Computed values

compound & symmetry & system & theory & remark & result & experiment \\
\hline
SiGeS4 & P-3m1 & - & DD-r²SCANH & - & calculated Eg 1.52 eV & - \\
Cu2HfSeS2 & #12 & - & r²SCAN + spin-orbit coupling & The undoped crystal's own electrons and holes change the coefficient by 10 μV/K or more up to 10¹⁹ per cm³ at 900 K, and the second set's often at heavier doping and lower temperature too. Those values hang on the gap, and on giving electrons and holes the same relaxation time. r2SCAN usually makes a gap too narrow & ni(600 K) 1.6e+16 cm⁻³; ni(900 K) 6.9e+17 cm⁻³ & - \\
ThPSe & P4/nmm & - & r2SCAN & - & Th 6d partial density of states at the Fermi level per eV per Th atom 0.15; Th 5f partial density of states at the Fermi level per eV per Th atom 0.16; P 3p partial density of states at the Fermi level per eV per P atom 0.22; Se 4p partial density of states at the Fermi level per eV per Se atom 0.025 & - \\
YNi4As2 & #166 & - & r2SCAN & - & unscreened plasma frequency 3.99 eV; Fermi-surface rms average of vF 4.03 ×10⁵ m/s; λ × ρ0 12.9 ×10⁻¹⁶ Ω m²; lowest plasma frequency ωp 1.99 eV; maximum Drude plasma frequency 4.68 eV; ρ × λ (best axis) 9.27 ×10⁻¹⁶ Ω m² & - \\
(10-11)-oriented hexagonal MnPtGa surface & - & terminated by half a plane of Mn over Ga & r2SCAN & - & surface relaxation Δz of the outer Mn atoms (relative to the slab center, outward positive) -0.26 Å & - \\
AgCu2PS4 & Pmn21 & +1.6% uniaxial strain along [010] & PBEsol & doubtful & static εr 10.9 & - \\
Li3SmY2S6 & C2/m & - & r²SCAN shifted to the HSE06 gap & 4f levels left out & optical absorption edge at 1 μm⁻¹ (direct transitions only) 3.81 eV; calculated absorption onset relative to the band gap 0.98 eV; optical absorption edge at 10 μm⁻¹ (direct transitions only) 3.88 eV; direct contribution to the absorption coefficient at 589 nm 0.00 per μm; maximum theoretical PV efficiency for a 0.5-micrometer-thick absorber (direct absorption only) 0.2 % & - \\
Ni3Sn-type Sc3In & - & - & BEEF-vdW & - & magnetic moment per atom 0.42 μB per atom & saturation moment per atom = 0.0413 μB \\
Co2Pd7Te6 & C2 & - & r2SCAN & - & ρ 8.61 g/cm3; signed distance to the hull of all other phases (positive above) 65 meV/atom; cohesive energy of the solid 3.72 eV per atom; Fermi-level density of states 0.46 per eV per atom & - \\
Li2Nb4O11 & #12 & free holes & r²SCAN + spin-orbit coupling & The holes are so heavy that they may hop rather than move in bands, which the calculation assumes & absolute Seebeck coefficient S(T = 600 K) at doping level N = 1e+18 cm⁻³ 809 uV/K; absolute Seebeck coefficient S(T = 600 K) at doping level N = 1e+19 cm⁻³ 611 uV/K; absolute Seebeck coefficient S(T = 600 K) at doping level N = 1e+20 cm⁻³ 412 uV/K; absolute Seebeck coefficient S(T = 600 K) at doping level N = 1e+21 cm⁻³ 212 uV/K & - \\
BaBi2Mo4O16 & C2/c & at 300 K & r2SCAN & - & phonon frequency at which cumulative κ_lat reaches 50% of the total 37 1/cm; phonon frequency at which cumulative κ_lat reaches 90% of the total 272 1/cm & - \\
hafnon (hafnium silicate) & - & complex formed by boron on the silicon site and aluminum on the silicon site & HSE06 & Al_Si–B_Si can rearrange into a lower defect & binding energy of the complex for (Al_Si–B_Si)^{0} formed from Al_Si^{1-} + B_Si^{1+} (energy released on pairing) 0.72 eV; binding energy of the complex for (Al_Si–B_Si)^{1-} formed from Al_Si^{1-} + B_Si^{0} (energy released on pairing) 0.03 eV; binding energy of the complex for (Al_Si–B_Si)^{2-} formed from Al_Si^{1-} + B_Si^{1-} (energy released on pairing) -0.26 eV & - \\